Calculated properties

crystal & symmetry & functional & principal EFG component V$_{zz}$ at the W site [×10²¹ V/m²] & EFG asymmetry (W) & principal EFG component V$_{zz}$ at the Ge site [×10²¹ V/m²] & EFG asymmetry (Ge) & magnitude of C$_Q$(Ge) [MHz] & highest pure quadrupole resonance frequency of germanium [MHz] \\
\hline
WFe$_4$Ge & Imma, No. 74 & r²SCAN & 5.66 & 0.27 & -3.27 & 0.02 & 15.5 & 2.59 \\